Simulation summary

Compound, Space group, Method, Result
AgNaTe, P-6m2, DFT-r2SCAN, conventional cell volume (3 atoms) 85.05 Å³
In3Fe9O16, P1, r2SCAN+U, conventional cell volume 324.2 Å³; number of atoms in the cell 28
TiHfLaKO6, F-43m, MACE-MPA-0 (machine-learned potential), conventional cell volume 520.3 Å³; number of formula units Z 4; volume per atom 13.01 Å³
Pd2ZrO6, P-31m, SevenNet-l3i5 (machine-learned potential), conventional cell volume 106.7 Å³; number of formula units Z 1
Mg3Zn2CdTe6, Cm, DFT-PBEsol, conventional cell volume (24 atoms) 758.4 Å³
NiCo4Si10, I4/m, GFN1-xTB (tight binding), conventional cell volume (Z = 2) 415.0 Å³; volume per atom 13.83 Å³
Sc10Cu4Tl5S20, P2/m, r2SCAN+rVV10, conventional cell volume (Z = 1) 826.0 Å³; volume per atom 21.18 Å³
Sr2CsO6I, R-3, DFT-r2SCAN, conventional cell volume (hexagonal axes) 536.1 Å³; number of formula units Z 3; volume per atom 17.87 Å³
NiZnP4O12, C2/c, r2SCAN+U, conventional cell volume (Z = 4) 840.2 Å³; volume per atom 11.67 Å³
rock-salt ScBi, Fm-3m, DFT (LDA), conventional cell volume (8 atoms) 202.1 Å³
Hf4AsN4Te, P-6m2, DFT-r2SCAN, conventional cell volume (10 atoms) 157.4 Å³
ZnAgBSe3, P6_3/m, r2SCAN+rVV10, conventional cell volume 271.9 Å³; number of atoms in the cell 12
CaBN, Pnma, DFT-r2SCAN, conventional cell volume (Z = 4) 172.0 Å³
Sn3Sr4O10, I4/mmm, DFT-r2SCAN, conventional cell volume (Z = 2) 477.5 Å³
TaCu5, P-62m, OFR2, conventional cell volume (Z = 1) 74.85 Å³
InYCO, R-3m, MACE-MPA-0 (machine-learned potential), conventional cell volume (hexagonal axes) 392.4 Å³; number of atoms in the cell 24